Task: estimate the r²SCAN result for Nb5Te [Cmmm].
Answer: volume of the conventional unit cell (Z = 2) 222.0 Å³

Q: What does PET-OMAD-S (machine-learned potential) give for Hf3NbTi2N6 [C2/m]?
A: The volume of the conventional unit cell is 254.3 Å³, the number of formula units Z is 2 and the volume per atom is 10.60 Å³.

Q: What does r²SCAN give for Hf5Se8 [C2/m]?
A: The volume of the conventional unit cell is 608.5 Å³ and the number of formula units Z is 2.

Q: What does GGA-PBEsol give for Cu4Y [I4/mmm]?
A: The volume of the conventional unit cell (Z = 2) is 149.2 Å³.

Q: What does LDA give for GeHfSiZr [Pmm2]?
A: The volume of the conventional unit cell is 140.1 Å³, the number of atoms in the cell is 8 and the volume per atom is 17.52 Å³.

Task: estimate the r2SCAN+rVV10 result for Ca3Cu [Cmcm].
Answer: volume of the conventional unit cell (Z = 4) 515.0 Å³

Task: estimate the r2SCAN+rVV10 result for AgLa4Te3 [P2/c].
Answer: volume of the conventional unit cell 529.9 Å³ and number of atoms in the cell 16

Task: estimate the MACE-MPA-0 (machine-learned potential) result for HfSe8Zr3 [Pm].
Answer: volume of the conventional unit cell 287.6 Å³ and number of formula units Z 1

Q: What does PBE+U+D3(BJ) give for CuInF4 [C2/m] (remark: doubtful)?
A: The volume of the conventional unit cell (Z = 2) is 171.6 Å³ and the volume per atom is 14.30 Å³.

Q: What does r²SCAN give for AsPd14Zn [Amm2]?
A: The volume of the conventional unit cell (32 atoms) is 477.1 Å³.

Task: estimate the r²SCAN result for Ca2IrLaSr [Cmcm].
Answer: volume of the conventional unit cell 791.0 Å³ and number of atoms in the cell 20

Q: What does r2SCAN+rVV10 give for NPaTe [Pmmn]?
A: The volume of the conventional unit cell is 156.9 Å³ and the number of formula units Z is 2.